{"formula": "TlLaSc7In7F48", "sg": "R3", "xc": "r²SCAN0", "D_calc [g cm⁻³]": 3.81, "signed distance to the hull of all other phases (positive above) [meV atom⁻¹]": 23}
{"formula": "TlScCl4", "sg": "P2/c", "xc": "r²SCAN+rVV10", "D_calc [g cm⁻³]": 3.72}
{"formula": "Ti3V3Sn2", "sg": "R32", "xc": "r2SCAN", "D_calc [g cm⁻³]": 6.55}
{"formula": "D0a MoNi3", "xc": "r2SCAN", "D_calc [g cm⁻³]": 9.80, "signed distance to the hull of all other phases (positive above) [meV atom⁻¹]": -16, "E_coh per atom [eV per atom]": 4.93, "Fermi-level density of states [per eV per atom]": 0.76}